Simulation summary

Crystal; Method; Remark; Result
cubic Li2Te(111)/cubic K2Se(111) interface; r²SCAN+rVV10; -; "work of separation 0.38 J/m²; shortest distance across 2.49 Å; interface dipole 1.59 eV"
body-centered tetragonal In(001)/cubic GaN(100) interface, fit 2; r²SCAN+rVV10; this method failed a lab check: work of separation; work of separation 2.56 J/m²